First-principles data

compound  space group  case  theory  remark  result  lab value
Ir (111) on MoO3 (100) (molybdite type)  -  -  r2SCAN+rVV10  this method failed a lab check: a work of adhesion's change between two substrates  ideal work of separation (W_sep) 0.84 J m-2; Wad (capped at 2γ_metal) 0.84 J m-2; wetting angle θ 135 degrees  -
vanadium phosphide  P6_3/mmc  starting from the wurtzite structure  PBEsol  -  phonon-induced electrical resistivity parallel to the basal plane at 300 K 76.06 μΩ cm; electronic mean free path ℓ at 300 K 5.070 nm  -
BN4Zr5  I4/m  (100) slab, top layer ZrN, then ZrB and, on the other side, top layer ZrN, then ZrN, ZrN and ZrB  r²SCAN  -  mean surface energy γ 2.03 J m-2; mean tensile surface stress τ (in-plane average) 1.2 N/m  -
AgPtZn2  P4/mmm  -  PBEsol  without LO-TO splitting  highest-frequency Γ mode without LO–TO splitting 195 cm⁻¹  -
Cu2Ge4NbZr  P4mm  -  r²SCAN  -  Drude plasma frequency 3.21 eV; root-mean-square Fermi velocity 5.87 ×10⁵ m/s; ρ0λ product 29.1 ×10⁻¹⁶ Ω m²; ħω_p,min 1.76 eV; largest principal plasma frequency 3.73 eV; resistivity–mean free path product along the best axis 22.0 ×10⁻¹⁶ Ω m²  -
Ag2InMnS4  I-4  -  r²SCAN  -  In 5p electron count per atom (filled states) 1.6; S 3p electron count per atom (filled states) 4.8; mean energy of the filled sulfur 3p states measured from the Fermi level -3.04 eV  -
CdHgO2  Pmma  (101) slab  r2SCAN+rVV10  -  surface energy per unit area 0.74 J m-2  -
LaPd2Sn2  C2/m  -  r²SCAN  -  ⟨q_Bader⟩(La) 1.61 e; ⟨q_Bader⟩(Pd) -0.81 e; ⟨q_Bader⟩(Sn) 0.00 e  -
a-Te-Sb-S-Ge (27 at.% Sb, 12 at.% S and 5 at.% Ge, balance Te)  -  -  r2SCAN+rVV10  a learned potential made the glass  density 5.48 g/cc  -
Mo2NbSe2Te4  P3m1  under an applied pressure of 4.5 GPa  r2SCAN+rVV10  without LO-TO splitting  highest-frequency Γ mode without LO–TO splitting 306 cm⁻¹  -
BeCd2SSe2  Imm2  -  PBEsol  -  density 5.129 g/cc; average distance from each atom to its closest neighbor 2.404 Å; a-axis lattice constant 3.911 Å; b 3.972 Å; c-axis lattice parameter 17.67 Å; mean distance between the cadmium site and the 4 closest atoms 2.582 Å  -
lead selenide  Cm  -  r2SCAN+rVV10  -  energy above the convex hull 77 meV atom⁻¹; E_coh per atom 3.49 eV/atom; density 8.00 g/cc; formation energy with SOC -0.505 eV/atom  PbSe (Fm-3m): cohesive energy = 523 kJ/mol (heats of formation), density = 8.3 g/cm³, formation enthalpy = -99.5 kJ/mol (298.15 K, recalculated from 473-573 K data, electrochemical cell)